{"formula": "MnU2N3", "sg": "Immm", "xc": "DFT-r2SCAN", "shortest Mn–N bond length [Å]": 1.90, "shortest U–N bond length [Å]": 2.28}